DFT results

Cs2InAs in Amm2; r²SCAN+rVV10 shifted to the HSE06 gap; refractive index at 589 nm (along a) 3.54; refractive index at 589 nm (along b) 2.12; refractive index at 589 nm (along c) 2.88
amorphous Al63Si37 oxynitride with 21% N; r²SCAN (remark: a learned potential made the glass); formation energy -2.595 eV/atom
Mg1 O5 V2 in Cmcm; r²SCAN; largest spin moment on one atom 0.778 μB
La6Cu2SiGeSe14 in P3; GGA-PBEsol; volume 24.7 Å³ per atom
rutile SnO$_{2}$; WC; computed smallest direct gap 0.281 eV; vs experiment: band gap 3.6 eV (rutile, direct, low temperature)
BeCdSi2P4 in I-4; r²SCAN's bands fitted to HSE06's (with spin-orbit coupling); band gap of the bands used, in HSE06 with spin-orbit coupling 2.02 eV
Bi1 Ca1 O6 Pu1 in P$\bar{3}$1c; r²SCAN; volume 15.2 Å³ per atom
InSb$_{0.5}$As$_{0.5}$–InSb$_{0.625}$As$_{0.375}$ heterointerface on In$_{0.5625}$Al$_{0.4375}$Sb(001); HSE06+SOC (remark: a layer has next to no gap); electron barrier from the first layer into the second 0.028 eV; hole barrier from the first layer into the second -0.057 eV; computed first layer's gap -0.005 eV; computed second layer's gap -0.034 eV
ordered PbHf$_{0.5}$Ti$_{0.5}$O$_{3}$ in R3; r²SCAN; lowest optical phonon at the zone centre (negative if imaginary) 85.53 cm⁻¹; mean electronic relative permittivity 4.732; long-wavelength refractive index (mean over directions) 2.175; birefringence (extraordinary less ordinary index) -0.156
ordered Al$_{0.25}$In$_{0.5}$Ga$_{0.25}$OF in Cm; HSE; electron effective mass 0.36 electron masses
Ru5 Ta1 in P$\bar{6}$2m; rev-vdW-DF2 (remark: doubtful: it includes the strain energy of another functional's geometry); formation energy -0.11 eV per atom
orthorhombic Si$_{2}$N$_{2}$O(110) covered by hexagonal BeO(0001)B, lattice match 3; r²SCAN+rVV10; work of separation 2.24 J/m²; shortest distance across 1.57 Å; interface dipole -2.75 eV